At the r²SCAN level, Ca3RhZn2 (space group Pnma, orthorhombic) shows a mean atoms-in-molecules (AIM) charge on Ca of 1.30 e, a mean atoms-in-molecules (AIM) charge on Rh of -1.69 e and a mean atoms-in-molecules (AIM) charge on Zn of -1.11 e. At the r²SCAN level, YScPTe (space group R3m) shows a mean atoms-in-molecules (AIM) charge on Y of 1.69 e, a mean atoms-in-molecules (AIM) charge on Sc of 1.65 e, a mean atoms-in-molecules (AIM) charge on P of -2.01 e and a mean atoms-in-molecules (AIM) charge on Te of -1.33 e.